crystal, symmetry, system, method, remark, result
S2 Ti1 V1, Pmma, -, DFT-r2SCAN, -, real part of the dielectric function at 633 nm 4.9; ε″(633 nm) 13
Al2 Hf9 In1, P4/mmm, -, DFT-r2SCAN, -, formation energy -0.22 eV per atom
Fe1 Pt1 Zr4, P4/mcc, -, r²SCAN with spin–orbit coupling, -, magnetocrystalline anisotropy energy per unit volume -0.67 MJ/m³; spin magnetisation 0.15 T
Fe3 Mo1 Zr2, R3̄m, -, DFT-r2SCAN, -, shortest Fe–Fe bond length 2.55 angstrom; Mo–Fe nearest-neighbor distance 2.56 angstrom; Zr–Fe nearest-neighbor distance 2.99 angstrom
CaYPt, P-62m, -, DFT-r2SCAN, -, Y 4d orbital occupancy per atom 2.2; centroid of the occupied Y 4d PDOS (EF = 0) -2.06 eV; Pt 5d orbital occupancy per atom 9.2; centroid of the occupied Pt 5d PDOS (EF = 0) -3.36 eV
distrontium cuprate, Immm, "Cu 2p core level, reference: copper, in space group 225", DFT-r2SCAN, "Divalent Cu's line probably comes out about 2 eV too low, so even the shift's sign may be wrong", initial-state CLS 0.14 eV
Cs2MoS4, Pnma, wavelength: 405, HSE06 with independent particles, -, HSE06 high-frequency dielectric constant in the independent-particle approximation 4.89
Sc4Zr2In2ON, I4/mmm, -, DFT-r2SCAN, -, electronic density of states near the Fermi level (within about 0.2 eV) 0.681 states/eV per atom
Ga2 S5 Sn2, Pna2₁, -, DFT-r2SCAN, -, S 3p orbital occupancy per atom 4.6; band center ε_3p − E_VBM of occupied S states -2.83 eV
Ge3 Mg1 Sr1, Cmcm, -, DFT-r2SCAN, -, avg. Bader vol. (Sr) 19.7 Å3; avg. Bader vol. (Mg) 7.2 Å3; avg. Bader vol. (Ge) 30.1 Å3
Mo1 O6 Te1, R3̄, (101̄0) facet, DFT-r2SCAN, -, VBM depth below vacuum 8.29 eV
ZrGa2Al, P4/mmm, -, DFT-r2SCAN, -, reflectance at 450 nm 56 %; reflectance at 550 nm 49 %; reflectance at 633 nm 56 %; reflectance at 650 nm 57 %